{"formula": "fcc Co", "xc": "r2SCAN", "volume of the conventional unit cell (4 atoms) [Å³]": 43.38}